* FeMg$_{3}$Si$_{2}$O$_{8}$ [Pmc2$_{1}$]: r²SCAN+U Mg root mean square displacement (1D RMSD) at 0 K 0.050 Å, Fe root mean square displacement (1D RMSD) at 0 K 0.041 Å, Si root mean square displacement (1D RMSD) at 0 K 0.040 Å, O root mean square displacement (1D RMSD) at 0 K 0.053 Å
* Sr3Al3Ge2SbO14 [P321]: DFT (r2SCAN) Sr root mean square displacement (1D RMSD) at 0 K 0.040 Å, Al root mean square displacement (1D RMSD) at 0 K 0.044 Å, Ge root mean square displacement (1D RMSD) at 0 K 0.036 Å, Sb root mean square displacement (1D RMSD) at 0 K 0.030 Å, O root mean square displacement (1D RMSD) at 0 K 0.058 Å
* RhMnSrO$_{6}$ [P312]: DFT (r2SCAN) Sr root mean square displacement (1D RMSD) at 0 K 0.042 Å, Mn root mean square displacement (1D RMSD) at 0 K 0.038 Å, Rh root mean square displacement (1D RMSD) at 0 K 0.032 Å, O root mean square displacement (1D RMSD) at 0 K 0.057 Å
* RhCuAsO$_{6}$ [P$\bar{3}$1c]: DFT (r2SCAN) Cu root mean square displacement (1D RMSD) at 0 K 0.041 Å, Rh root mean square displacement (1D RMSD) at 0 K 0.030 Å, As root mean square displacement (1D RMSD) at 0 K 0.034 Å, O root mean square displacement (1D RMSD) at 0 K 0.053 Å
* ZnCoPO$_{5}$H [P$\bar{1}$]: r²SCAN+U Zn root mean square displacement (1D RMSD) at 0 K 0.045 Å, Co root mean square displacement (1D RMSD) at 0 K 0.043 Å, H root mean square displacement (1D RMSD) at 0 K 0.134 Å, P root mean square displacement (1D RMSD) at 0 K 0.040 Å, O root mean square displacement (1D RMSD) at 0 K 0.059 Å
* La$_{2}$MgTiO$_{6}$ (lanthanum magnesium titanate) [P2$_{1}$/c]: DFT (r2SCAN) La root mean square displacement (1D RMSD) at 0 K 0.034 Å, Mg root mean square displacement (1D RMSD) at 0 K 0.047 Å, Ti root mean square displacement (1D RMSD) at 0 K 0.038 Å, O root mean square displacement (1D RMSD) at 0 K 0.057 Å
* SnSr$_{5}$Te$_{6}$ [C2/m]: r²SCAN+rVV10 Sr root mean square displacement (1D RMSD) at 0 K 0.046 Å, Sn root mean square displacement (1D RMSD) at 0 K 0.048 Å, Te root mean square displacement (1D RMSD) at 0 K 0.042 Å
* WIrO$_{6}$ [P2$_{1}$/c]: DFT (r2SCAN) Ir root mean square displacement (1D RMSD) at 0 K 0.024 Å, W root mean square displacement (1D RMSD) at 0 K 0.028 Å, O root mean square displacement (1D RMSD) at 0 K 0.055 Å